DFT results

1. BaPd4P2 (space group Cmmm): r²SCAN unit cell volume 268.8 Å³, number of formula units Z 2
2. TaInSr₂O₆ (space group P2₁/c, No. 14): r²SCAN unit cell volume (20 atoms) 268.4 Å³
3. Na3CrO3 (space group P213): PBE+U unit cell volume 486.9 Å³, number of atoms in the cell 28
4. AlGa₃Sb₂As₂ (space group P3m1, No. 156): PET-OMat-S (machine-learned potential) unit cell volume 215.9 Å³, number of atoms in the cell 8
5. Ir3Rh2 (space group I4/mmm): PET-OMAD-S (machine-learned potential) unit cell volume 138.3 Å³, number of atoms in the cell 10, volume per atom 13.83 Å³
6. FeMnTaZr (space group F-43m, No. 216): r²SCAN unit cell volume (Z = 4) 238.7 Å³
7. Li₂GeSeTe (space group P2₁/m, No. 11): r²SCAN unit cell volume (10 atoms) 236.9 Å³
8. Os₂Na₃Sb₅ (space group P-1, No. 2): r²SCAN unit cell volume 2325 Å³, number of atoms in the cell 80
9. InScY₂N (space group P4/mmm, No. 123): r²SCAN unit cell volume 103.8 Å³, number of atoms in the cell 5
10. GaZnN₂ (space group P-4m2, No. 115): BEEF-vdW unit cell volume 48.82 Å³, number of formula units Z 1
11. Na2ThAs2 (space group P-3m1): r2SCAN+SOC unit cell volume 131.7 Å³, number of atoms in the cell 5
12. LuSbO₄ (space group C2/c, No. 15): r2SCAN+rVV10 unit cell volume 282.2 Å³, number of atoms in the cell 24